Calculated properties

Y3Cu3Ga (space group C2/m) was studied in DFT-r2SCAN, where its formation energy equals -0.35 eV/atom.
Within DFT-PBEsol, WInO4 (space group P-3m1, no. 164) is found to have a formation energy of -1.86 eV/atom.
Within DFT-r2SCAN, Li2AgSn (space group F-43m, no. 216) is found to have a formation energy of -0.37 eV/atom.
Hf2TiSnC4 (space group P3m1, no. 156) was studied in DFT-PBEsol, where its formation energy equals -0.01 eV/atom.
Within DFT-r2SCAN, Sr2MgGa3Ge4 (space group P-4m2, no. 115) is found to have a formation energy of -0.38 eV/atom.
KTlZrS3 (space group P2_1/m, no. 11) was studied in r2SCAN+rVV10, where its formation energy equals -1.46 eV/atom.
Within DFT-r2SCAN, Ba5Ti2Tc2O13 (space group Cmcm, no. 63) is found to have a formation energy of -2.92 eV/atom.
Within r2SCAN+rVV10, Au2SnBi (space group R3m, no. 160) is found to have a formation energy of 0.00 eV/atom.
Within BEEF-vdW, Sr2PdPtPb6 (space group Amm2, no. 38) (remark: doubtful: it includes the strain energy of another functional's geometry) is found to have a formation energy of -0.31 eV/atom.
BiSc2Te2 (space group R-3m, no. 166) was studied in DFT-r2SCAN, where its formation energy equals -1.03 eV/atom.
Within WC, BaPbZr2O6 (space group Amm2) is found to have a formation energy of -3.07 eV/atom.
Within DFT-r2SCAN, Sc2MgO (space group R3m, no. 160) is found to have a formation energy of -1.54 eV/atom.